Simulation summary

SrSnV2O8 [C2/c], F_O defect, 8f (0.04, 0.28, 0.09) by r2SCAN with HSE06 band edges => transition level above valence band (+1/0) 3.36 eV, transition level below conduction band (+1/0) 1.50 eV
Ge2TeSe [Pm], Ga_Ge defect, 1a site at (0, 0, 0) by HSE06 hybrid DFT => transition level above valence band (0/-1) 0.00 eV, transition level below conduction band (0/-1) 0.20 eV
BaPbF6 [R-3], F vacancy by HSE06 hybrid DFT => transition level above valence band (+1/0) 3.92 eV, transition level below conduction band (+1/0) 1.45 eV, transition level above valence band (0/-1) 3.96 eV, transition level below conduction band (0/-1) 1.41 eV
MgAl2TiO6 [R3], Ti_Al defect, 3a site at (0, 0, 0.21) by r2SCAN with HSE06 band edges => transition level above valence band (+1/0) 4.14 eV, transition level below conduction band (+1/0) 1.10 eV, transition level above valence band (0/-1) 4.49 eV, transition level below conduction band (0/-1) 0.75 eV
Na2PdO2 [Immm], C_O defect by HSE06 hybrid DFT => transition level above valence band (+2/+1) 0.10 eV, transition level below conduction band (+2/+1) 3.01 eV, transition level above valence band (+1/0) 0.69 eV, transition level below conduction band (+1/0) 2.42 eV, transition level above valence band (0/-1) 1.93 eV, transition level below conduction band (0/-1) 1.18 eV
Ca3Ga2P4 [C2/c], Ga_P defect, 8f (0.11, 0.33, 0.48) by r2SCAN with HSE06 band edges => transition level above valence band (+2/+1) 0.00 eV, transition level below conduction band (+2/+1) 1.68 eV, transition level above valence band (+1/0) 0.21 eV, transition level below conduction band (+1/0) 1.47 eV, transition level above valence band (0/-1) 0.47 eV, transition level below conduction band (0/-1) 1.21 eV
Ca2BiVO6 [Cmc21], Pb on Bi's site by r2SCAN with HSE06 band edges => transition level above valence band (0/-1) 1.50 eV, transition level below conduction band (0/-1) 2.70 eV
NaZnPO4 [P21/c], Zn on Na's site by HSE06 hybrid DFT => transition level above valence band (+1/0) 4.92 eV, transition level below conduction band (+1/0) 0.94 eV, transition level above valence band (0/-1) 4.95 eV, transition level below conduction band (0/-1) 0.92 eV
zircon (ZrSiO4), Al_Si defect by PBE0 => transition level above valence band (+1/0) 0.58 eV, transition level above valence band (0/-1) 0.99 eV
OsSbSe [P21/c], I_Se defect by DD-RSH-CAM => transition level above valence band (+1/0) 1.04 eV, transition level below conduction band (+1/0) 0.59 eV, transition level above valence band (0/-1) 1.09 eV, transition level below conduction band (0/-1) 0.53 eV
4H-carborundum, Be_Si-Ge_Si by HSE06 hybrid DFT => transition level above valence band (0/-1) 0.35 eV, transition level below conduction band (0/-1) 2.79 eV, transition level above valence band (-1/-2) 1.14 eV, transition level below conduction band (-1/-2) 2.00 eV
BiMgVO5 [P21/c], Sn on Bi's site by DD-RSH-CAM (remark: further charges may be stable) => transition level above valence band (+1/-1) 3.17 eV, transition level below conduction band (+1/-1) 2.47 eV
RbPt2S3 [R-3m], Va_Pt defect, at (0.5, 0, 0) on a 9e lattice site by HSE06 hybrid DFT (remark: further charges may be stable) => transition level above valence band (+2/0) 0.59 eV, transition level below conduction band (+2/0) 1.58 eV, transition level above valence band (0/-2) 1.22 eV, transition level below conduction band (0/-2) 0.95 eV
kyanite-type Al2GeO5, Al_i defect by r2SCAN with HSE06 band edges (remark: further charges may be stable) => transition level above valence band (+3/+2) 2.68 eV, transition level below conduction band (+3/+2) 3.36 eV, transition level above valence band (+2/+1) 3.73 eV, transition level below conduction band (+2/+1) 2.31 eV, transition level above valence band (+1/0) 5.96 eV, transition level below conduction band (+1/0) 0.08 eV
TaRuAs [F-43m], S on As's site by r2SCAN with HSE06 band edges => transition level above valence band (+1/0) 1.32 eV, transition level below conduction band (+1/0) 0.00 eV
BaNdGaO4 [P212121], Nd_Ba defect by r2SCAN with HSE06 band edges (remark: further charges may be stable; 4f levels left out) => transition level above valence band (+1/-1) 4.38 eV, transition level below conduction band (+1/-1) 1.10 eV
wurtzite-derived Mg2SbN3 [Cmc21], Sb on N's site, site 8b at 0.16 0.17 0.39 by HSE06 hybrid DFT (remark: further charges may be stable) => transition level above valence band (+4/+3) 0.37 eV, transition level below conduction band (+4/+3) 2.33 eV, transition level above valence band (+3/+2) 0.63 eV, transition level below conduction band (+3/+2) 2.07 eV, transition level above valence band (+2/+1) 1.28 eV, transition level below conduction band (+2/+1) 1.42 eV
InAl3N4 [Cm], N on Al's site, site 2a at 0.5 0 0.5 by r2SCAN with HSE06 band edges (remark: further charges may be stable) => transition level above valence band (+2/+1) 0.73 eV, transition level below conduction band (+2/+1) 2.77 eV, transition level above valence band (+1/0) 1.74 eV, transition level below conduction band (+1/0) 1.77 eV, transition level above valence band (0/-1) 2.15 eV, transition level below conduction band (0/-1) 1.35 eV
Ba2TeSe2 [I4/mmm], Cl_Se defect by DD-RSH-CAM (remark: further charges may be stable) => transition level above valence band (+1/-1) 1.42 eV, transition level below conduction band (+1/-1) 0.84 eV
Ba2TiS4 [P21/m], H_i defect by HSE06 hybrid DFT => transition level above valence band (+1/-1) 2.16 eV, transition level below conduction band (+1/-1) 1.14 eV
orthorhombic CZGeS, Al_Zn defect by DD-RSH-CAM (remark: further charges may be stable) => transition level above valence band (+1/-1) 2.12 eV, transition level below conduction band (+1/-1) 0.20 eV
BaCaMgAsP [Cmc21], K on Ba's site by HSE06 hybrid DFT => transition level above valence band (0/-1) 0.02 eV, transition level below conduction band (0/-1) 1.29 eV
Sc4C3 [I-43d], Va_C defect by r2SCAN with HSE06 band edges (remark: further charges may be stable) => transition level above valence band (+2/+1) 0.74 eV, transition level below conduction band (+2/+1) 0.27 eV
H-type lanthanum pyrosilicate, H_i defect by DD-RSH-CAM => transition level above valence band (+1/-1) 5.55 eV, transition level below conduction band (+1/-1) 2.98 eV